DFT results

| Formula | Symmetry | Functional | Result |
|---|---|---|---|
| LaRu2Ga2 | I4/mmm | DFT (r2SCAN) | cell volume (Z = 2) 188.2 Å³ |
| Nd2Rh2Al | Fdd2, No. 43 | DFT (r2SCAN) | cell volume (Z = 8) 866.8 Å³ |
| CdZn3TeSSe2 | Amm2, No. 38 | MACE-MPA-0 (machine-learned potential) | cell volume 413.8 Å³; number of formula units Z 2; volume per atom 25.86 Å³ |
| LuAgCuZn3 | Amm2 | PET-MAD-S 1.6 (machine-learned potential) | cell volume 194.8 Å³; number of formula units Z 2 |